Calculated properties

formula	symmetry	system	functional	remark	result
Sr2CeThAs4	P2/m	-	HSE06	-	calculated E<sub>gap</sub> 0.90 eV
FeBiSr<sub>2</sub>O<sub>6</sub>	P2<sub>1</sub>/c, no. 14	absolute temperature 300 K	r2SCAN+U	-	third- to second-order force ratio F<sub>3</sub>/F<sub>2</sub> in percent at classical thermal displacements 17; percentage of the inverse lifetime of heat-carrying phonons due to four-phonon collisions 9; percent of lattice heat conduction due to interband phonon tunneling 16
BaZr(AsO4)2	C2/m	electrons	HSE06 + SOC	-	S (300 K, doping 1e+18 cm⁻³) -568 μV K⁻¹; S (300 K, doping 1e+19 cm⁻³) -370 μV K⁻¹; S (300 K, doping 1e+20 cm⁻³) -173 μV K⁻¹; S (300 K, doping 1e+21 cm⁻³) -28 μV K⁻¹
trigonal CaMgNiF₆	P-31c, trigonal	-	r2SCAN+U	-	one-dimensional rms displacement of Ca atoms at 298 K 0.085 angstrom; one-dimensional rms displacement of Mg atoms at 298 K 0.087 angstrom; one-dimensional rms displacement of Ni atoms at 298 K 0.082 angstrom; one-dimensional rms displacement of F atoms at 298 K 0.106 angstrom
LaNdCl6	P-6	-	r2SCAN+rVV10	4f levels left out	E<sub>hull</sub> 2 meV atom⁻¹; crystallographic density D<sub>x</sub> 4.00 g/cc
CaTl<sub>3</sub>Rb<sub>3</sub>Cl<sub>8</sub>	R-3m, no. 166	-	r2SCAN+rVV10	-	Ca-site V<sub>zz</sub> 0.067 ×10²¹ V/m²; (V<sub>xx</sub> − V<sub>yy</sub>)/V<sub>zz</sub> at the Ca site 0.00; absolute value of eQV_zz/h at the calcium nucleus 0.066 MHz; highest nuclear quadrupole resonance frequency of calcium 0.014 MHz
SnPd<sub>8</sub>P<sub>2</sub>	C2/m, no. 12	-	r2SCAN	-	per-atom electron population of the occupied Pd(4d) states 9.2; normalized first moment of the occupied Pd 4d projected density of states about E<sub>F</sub> -3.26 eV; per-atom electron population of the occupied Sn(5s) states 1.4; normalized first moment of the occupied Sn 5s projected density of states about E<sub>F</sub> -8.19 eV; per-atom electron population of the occupied Sn(5p) states 2.6; normalized first moment of the occupied Sn 5p projected density of states about E<sub>F</sub> -3.88 eV
ReTi<sub>2</sub>B<sub>2</sub>	P4/mbm, no. 127	holes	HSE06 + SOC	-	peak relaxation-time-normalized power factor at 300 K 1.9 ×10¹⁰ W/(m K² s); peak relaxation-time-normalized power factor at 600 K 5.7 ×10¹⁰ W/(m K² s); peak relaxation-time-normalized power factor at 900 K 9.2 ×10¹⁰ W/(m K² s)
Fe3Ni2N	P4132	-	r2SCAN	-	crystallographic density D<sub>x</sub> 8.10 g/cc; decomposition energy (negative if stable) 48 meV atom⁻¹; cohesive energy 4.75 eV atom⁻¹; total DOS at the Fermi energy 0.82 per eV per atom
LaNa<sub>2</sub>Cs<sub>3</sub>F<sub>9</sub>	P-3m1, no. 164	-	HSE06	-	calculated bandgap E<sub>g</sub> for a single spin orientation 8.84 eV
Nb3CSb	Cmcm	-	r2SCAN	-	C-site V<sub>zz</sub> -0.65 ×10²¹ V/m²; (V<sub>xx</sub> − V<sub>yy</sub>)/V<sub>zz</sub> at the C site 0.11; Sb-site V<sub>zz</sub> -5.17 ×10²¹ V/m²; (V<sub>xx</sub> − V<sub>yy</sub>)/V<sub>zz</sub> at the Sb site 0.16; absolute value of eQV_zz/h at the antimony nucleus 67.8 MHz; highest nuclear quadrupole resonance frequency of antimony 20.2 MHz
CuInO<sub>5</sub>As	C2/c, no. 15	-	r2SCAN+rVV10	-	maximum magnetic moment on an individual atom 0.66 Bohr magnetons; μ_0M_s 0.00 T; energy gain of the FM state over the most stable alternative spin configuration -13 meV per magnetic atom
Cu<sub>2</sub>(NO<sub>3</sub>)<sub>4</sub>·5H<sub>2</sub>O	C2/c, no. 15	-	r2SCAN+rVV10	-	elastic tensor component C<sub>44</sub> 5.8 GPa; elastic tensor component C<sub>55</sub> 11.3 GPa; elastic tensor component C<sub>66</sub> 17.7 GPa; elastic tensor component C<sub>15</sub> -1.9 GPa; elastic tensor component C<sub>25</sub> -2.0 GPa; elastic tensor component C<sub>35</sub> 5.1 GPa
V<sub>3</sub>MgRb<sub>2</sub>F<sub>12</sub>	C2/m, no. 12	-	r2SCAN+U	-	partial DOS of V 3d states at E<sub>F</sub> per eV and V atom 1.40; partial DOS of F 2p states at E<sub>F</sub> per eV and F atom 0.042
(10-11) La<sub>8</sub>GeAs<sub>3</sub>Se<sub>4</sub> surface	R-3m, no. 166	top layer half a plane of La, then As<sub>2</sub>Se<sub>2</sub>, 4 La and GeAsSe<sub>2</sub>	r2SCAN+rVV10	-	work function Φ 2.43 eV
AsS<sub>5</sub>F	P1, no. 1	-	r2SCAN+rVV10 and r2SCAN	-	maximum e<sub>33</sub> over all directions 0.32 C m⁻²; magnitude of the hydrostatic piezoelectric coefficient d<sub>h</sub> 5.4 pC/N; maximum thickness-mode electromechanical coupling coefficient k_t² 1.8 %; square of the largest thickness-shear coupling factor k 2.4 %; maximum e<sub>31</sub>,f 0.16 C m⁻²; max. energy harvesting FoM 0.46 GPa